pyrochlore scandium pyrosilicate (space group No. 227), H at an interstitial site
functional: the study of a defect (r2SCAN, against HSE06's band edges)
ΔEf of the defect at midgap under optimal growth conditions for its formation: 1.78 eV

Mg2ZnO3 (space group P-3m1), interstitial C
functional: the study of a defect (r2SCAN, against HSE06's band edges)
ΔEf of the defect at midgap under optimal growth conditions for its formation: 6.04 eV
interstitial formation energy at mid-gap (elemental reference): 6.04 eV

Cu2HgIn2S5 (space group No. 8), Sn incorporated on the Cu sublattice
functional: the study of a defect (r2SCAN, against HSE06's band edges)
ΔEf of the defect at midgap under optimal growth conditions for its formation: 1.39 eV

Ga3AlP4 (space group I-42m), Cd on Ga's site
functional: the study of a defect (r2SCAN, against HSE06's band edges)
ΔEf of the defect at midgap under optimal growth conditions for its formation: 0.43 eV
defect formation energy E_f (most stable site, EF at mid-gap, growth conditions favoring the defect): 0.43 eV

LiBeAl3Si33C36 (space group Cm), C vacancy
functional: the study of a defect (r2SCAN, against HSE06's band edges)
ΔEf of the defect at midgap under optimal growth conditions for its formation: 3.58 eV

LuZnAsO (space group No. 166), H at an interstitial site
functional: the study of a defect (r2SCAN, against HSE06's band edges)
ΔEf of the defect at midgap under optimal growth conditions for its formation: 0.51 eV

PdS2 (space group Pbca), interstitial H
functional: the study of a defect (r2SCAN+rVV10, against HSE06's band edges)
ΔEf of the defect at midgap under optimal growth conditions for its formation: 1.37 eV

Sr3Al2P4 (space group C2/c), interstitial H
functional: the study of a defect (r2SCAN+rVV10, against HSE06's band edges)
ΔEf of the defect at midgap under optimal growth conditions for its formation: 1.04 eV

Ba2Cu2S3 (space group No. 12), N at an interstitial site
functional: the study of a defect (r2SCAN+rVV10, against HSE06's band edges)
ΔEf of the defect at midgap under optimal growth conditions for its formation: 3.20 eV
interstitial formation energy at mid-gap (elemental reference): 2.17 eV

Zn2GeSiP4 (space group No. 82), Tl incorporated on the Zn sublattice
functional: the study of a defect (r2SCAN, against HSE06's band edges)
ΔEf of the defect at midgap under optimal growth conditions for its formation: 0.78 eV
defect formation energy E_f (most stable site, EF at mid-gap, growth conditions favoring the defect): 0.78 eV